Simulation summary

* AgBS2 in R3c: DFT-r2SCAN barrier height for polarisation switching, upper bound 81.5 meV per atom, upper bound to the double-well depth of the polar distortion 38.1 meV per atom, upper limit of the intrinsic coercive field 80.2 MV/cm, energy difference ΔE (non-polar reference minus polar structure) 81.5 meV per atom
* gamma-P3N5 in Imm2: DFT-r2SCAN barrier height for polarisation switching, upper bound 103 meV per atom, upper bound to the double-well depth of the polar distortion 22.6 meV per atom, upper limit of the intrinsic coercive field 183 MV/cm, energy difference ΔE (non-polar reference minus polar structure) 22.6 meV per atom
* boron monoselenide (BSe) in #160: r2SCAN+rVV10 barrier height for polarisation switching, upper bound 404 meV per atom, upper bound to the double-well depth of the polar distortion -18.2 meV per atom, energy difference ΔE (non-polar reference minus polar structure) -18.2 meV per atom
* ordered Ga0.75Al0.25N in #8: DFT-r2SCAN barrier height for polarisation switching, upper bound 497 meV per atom, upper limit of the intrinsic coercive field 192 MV/cm, energy difference ΔE (non-polar reference minus polar structure) 416 meV per atom